Formula & Space group & Method & Magnetization M [Bohr magnetons per atom] \\
\hline
(H3O)2TiF6 & P41212 & r²SCAN+rVV10 & 0.00 \\
Bi4Ge5OsO18 & P1 & r²SCANh & 0.00 \\